DFT results

Within r2SCAN meta-GGA, tetragonal FeGa₃ (space group P4₂/mnm) (at T = 300 K) is found to have a median phonon mean free path for heat conduction of 57 nm, a median speed of heat-carrying phonons of 2.7 km/s and a median phonon scattering time for heat-carrying modes of 17 ps. Within r2SCAN+rVV10, tetragonal Ag₂MgSnTe₄ (space group I-4) (at T = 300 K) is found to have a median phonon mean free path for heat conduction of 55 nm, a median speed of heat-carrying phonons of 1.4 km/s and a median phonon scattering time for heat-carrying modes of 35 ps. tetragonal Nb₄N₅ (space group I4/m) (at T = 300 K) was studied in r2SCAN meta-GGA, where its median phonon mean free path for heat conduction equals 63 nm, its median speed of heat-carrying phonons equals 3.9 km/s and its median phonon scattering time for heat-carrying modes equals 16 ps. orthorhombic Sm₂ZrS₅ (space group Pnma) (at T = 300 K) was studied in r2SCAN meta-GGA, where its median phonon mean free path for heat conduction equals 52 nm, its median speed of heat-carrying phonons equals 2.7 km/s and its median phonon scattering time for heat-carrying modes equals 15 ps. Within r2SCAN meta-GGA, orthorhombic MgCd₂ZnO₄ (space group Imma) (at T = 300 K) is found to have a median phonon mean free path for heat conduction of 43 nm, a median speed of heat-carrying phonons of 3.0 km/s and a median phonon scattering time for heat-carrying modes of 14 ps. Within r2SCAN meta-GGA, La3ScO6 (space group R-3) (at 600 K) is found to have a median phonon mean free path for heat conduction of 30 nm, a median speed of heat-carrying phonons of 2.6 km/s and a median phonon scattering time for heat-carrying modes of 9.1 ps. Within r2SCAN meta-GGA, tetragonal Fe₃B (space group I-4) (at T = 600 K) is found to have a median phonon mean free path for heat conduction of 19 nm, a median speed of heat-carrying phonons of 3.5 km/s and a median phonon scattering time for heat-carrying modes of 4.6 ps. sulvanite Cu₃VS₄ (at T = 600 K) was studied in r2SCAN meta-GGA, where its median phonon mean free path for heat conduction equals 49 nm, its median speed of heat-carrying phonons equals 2.3 km/s and its median phonon scattering time for heat-carrying modes equals 21 ps.